monoclinic NiCrO(PO4) (C2/c) was studied in r2SCAN+U, where its shear modulus equals 98.2 GPa, its Young's modulus equals 249 GPa, its Poisson ratio equals 0.27, its density equals 4.31 g/cm³, its hydrostatic bulk modulus equals 175 GPa and its universal anisotropy index equals 0.20. Within r2SCAN+rVV10, monoclinic Sc4SnTe4 (C2/m) is found to have a shear modulus of 31.3 GPa, a Young's modulus of 77.1 GPa, a Poisson ratio of 0.23, a density of 5.37 g/cm³, a hydrostatic bulk modulus of 47.7 GPa and a universal anisotropy index of 0.50. monoclinic CsTa14W2Si16N40 (C2) was studied in r2SCAN meta-GGA, where its shear modulus equals 47 GPa and its Young's modulus equals 118 GPa. tetragonal GdNi4P2 (P42/mnm) was studied in r2SCAN meta-GGA, where its shear modulus equals 83.5 GPa, its Young's modulus equals 217 GPa, its Poisson ratio equals 0.30, its density equals 8.37 g/cm³, its hydrostatic bulk modulus equals 178 GPa and its universal anisotropy index equals 0.21. Within r2SCAN meta-GGA, SrMgCuZn2 (Imm2) is found to have a shear modulus of 21.0 GPa, a Young's modulus of 55.2 GPa, a Poisson ratio of 0.31, a density of 4.86 g/cm³, a hydrostatic bulk modulus of 49.5 GPa and a universal anisotropy index of 0.60. Within r2SCAN meta-GGA, trigonal Ca6Sn2O (P-3m1) is found to have a shear modulus of 29.4 GPa, a Young's modulus of 71.2 GPa, a Poisson ratio of 0.21, a density of 3.46 g/cm³, a hydrostatic bulk modulus of 41.3 GPa and a universal anisotropy index of 0.46. orthorhombic Sr2ZnP2 (Cmc21) was studied in r2SCAN+rVV10, where its shear modulus equals 29.5 GPa, its Young's modulus equals 74.4 GPa, its Poisson ratio equals 0.26, its density equals 4.02 g/cm³, its hydrostatic bulk modulus equals 51.2 GPa and its universal anisotropy index equals 1.1. Within r2SCAN+U, tetragonal Sr10FeRu4O20 (I4/m) is found to have a shear modulus of 73.8 GPa, a Young's modulus of 188 GPa, a Poisson ratio of 0.28, a density of 5.72 g/cm³, a hydrostatic bulk modulus of 140 GPa and a universal anisotropy index of 0.22. monoclinic SrP2 (P21/c) was studied in r2SCAN+rVV10, where its shear modulus equals 28 GPa and its Young's modulus equals 71 GPa. Within r2SCAN meta-GGA, tetragonal SrPdPtGe2 (P4/nmm) is found to have a shear modulus of 35.6 GPa, a Young's modulus of 96.0 GPa, a Poisson ratio of 0.35, a density of 9.01 g/cm³, a hydrostatic bulk modulus of 105 GPa and a universal anisotropy index of 0.67. orthorhombic Mn4Co2Bi (Cmcm) was studied in r2SCAN meta-GGA, where its shear modulus equals 30 GPa and its Young's modulus equals 75 GPa. orthorhombic FeCo7 (Cmmm) was studied in r2SCAN meta-GGA, where its shear modulus equals 91.4 GPa, its Young's modulus equals 239 GPa, its Poisson ratio equals 0.31, its density equals 8.88 g/cm³, its hydrostatic bulk modulus equals 207 GPa and its universal anisotropy index equals 2.4. rhombohedral PrAu3Al7 (R-3c) was studied in r2SCAN meta-GGA, where its shear modulus equals 71.3 GPa, its Young's modulus equals 176 GPa, its Poisson ratio equals 0.23, its density equals 7.59 g/cm³, its hydrostatic bulk modulus equals 109 GPa and its universal anisotropy index equals 0.23. Within DFT (PBEsol), hexagonal LuMoC2 (P63/mmc) is found to have a shear modulus of 138 GPa and a Young's modulus of 350 GPa. orthorhombic Ba3SiS5 (Pnma) was studied in r2SCAN meta-GGA, where its shear modulus equals 23 GPa and its Young's modulus equals 58 GPa. cubic americium phosphide (Fm-3m) was studied in r2SCAN meta-GGA, where its shear modulus equals 48.0 GPa, its Young's modulus equals 117 GPa, its Poisson ratio equals 0.22, its density equals 9.42 g/cm³, its hydrostatic bulk modulus equals 69.8 GPa and its universal anisotropy index equals 1.0. tetragonal VSeBr (I-4m2) was studied in r2SCAN meta-GGA, where its shear modulus equals 22 GPa and its Young's modulus equals 55 GPa. monoclinic YbAu2In4 (P21/m) was studied in r2SCAN+rVV10, where its shear modulus equals 30 GPa and its Young's modulus equals 80 GPa. monoclinic YFeAl11 (C2/m) was studied in r2SCAN meta-GGA, where its shear modulus equals 47.4 GPa, its Young's modulus equals 121 GPa, its Poisson ratio equals 0.28, its density equals 3.44 g/cm³, its hydrostatic bulk modulus equals 89.7 GPa and its universal anisotropy index equals 0.39. tetragonal Sc4Si2N (I4/mmm) was studied in r2SCAN meta-GGA, where its shear modulus equals 63.9 GPa, its Young's modulus equals 160 GPa, its Poisson ratio equals 0.25, its density equals 3.29 g/cm³, its hydrostatic bulk modulus equals 108 GPa and its universal anisotropy index equals 0.43. Within r2SCAN meta-GGA, tetragonal MoIr5Al4 (P4/mmm) is found to have a shear modulus of 153 GPa, a Young's modulus of 387 GPa, a Poisson ratio of 0.26, a density of 14.2 g/cm³, a hydrostatic bulk modulus of 268 GPa and a universal anisotropy index of 0.14. Within r2SCAN+U, orthorhombic nickel selenate (Pmn21) is found to have a shear modulus of 50.3 GPa, a Young's modulus of 127 GPa, a Poisson ratio of 0.26, a density of 4.89 g/cm³, a hydrostatic bulk modulus of 87.9 GPa and a universal anisotropy index of 0.03. In the lab, NiSeO4 (NiSO4 type, Cmcm) shows a density of 4.808 g/cm³ (298 K, X-ray density, X-ray powder diffraction). hexagonal Hf3ZrN4 (P63/mmc) was studied in r2SCAN meta-GGA, where its shear modulus equals 173 GPa and its Young's modulus equals 429 GPa. Within r2SCAN meta-GGA, Mg2(SO3)(SO4) (P-1) is found to have a shear modulus of 30.5 GPa, a Young's modulus of 79.9 GPa, a Poisson ratio of 0.31, a density of 2.64 g/cm³, a hydrostatic bulk modulus of 61.7 GPa and a universal anisotropy index of 2.6.